Calculated properties

According to PET-OMAD-S (machine-learned potential), Y3Ga2PbGe in Cm, No. 8 has a unit cell volume (Z = 2) of 323.4 Å³.

According to r²SCAN+rVV10, YIn3Cl6 in P21/c has a conventional cell volume (Z = 2) of 595.8 Å³.

According to GGA-PBE, LaFe4C4 in P42/nmc, No. 137 has a volume of the unit cell (18 atoms) of 171.5 Å³ and a volume per atom of 9.530 Å³.

According to r²SCAN, Lu4P3Sb in Cmmm has a unit cell volume (16 atoms) of 362.9 Å³ and a volume per atom of 22.68 Å³.

At the r²SCANh level, Bi23ScGe2O40 in P1, No. 1 shows a cell volume (66 atoms) of 1050 Å³ and a volume per atom of 15.91 Å³.

According to rVV10, Nb5Se2 in I4/mmm, No. 139 has a cell volume of 274.8 Å³ and a number of atoms in the cell of 14.

At the rigid-ion Morse (force field) level, Mg4SiGeO8 in P3m1, No. 156 shows a unit cell volume (14 atoms) of 155.3 Å³.

According to MACE-MPA-0 (machine-learned potential), BaAuO2 in P63/mmc has a cell volume V (Z = 2) of 191.2 Å³ and a volume per atom of 23.90 Å³.

At the r²SCAN+U level, Sr2CrWO6 in C2/m shows a unit-cell volume (Z = 2) of 242.8 Å³ and a volume per atom of 12.14 Å³.

At the rVV10 level, CSe2 in C2/c, No. 15 shows a unit cell volume of 340.3 Å³ and a number of atoms in the cell of 12.

According to r²SCAN, Ga5P2As2Sb in Cm, No. 8 has a unit cell volume (20 atoms) of 456.0 Å³ and a volume per atom of 22.80 Å³.

At the PET-OMat-S (machine-learned potential) level, Pd9InSn2 in P4/mmm, No. 123 shows a unit cell volume of 197.6 Å³, a number of atoms in the cell of 12 and a volume per atom of 16.47 Å³.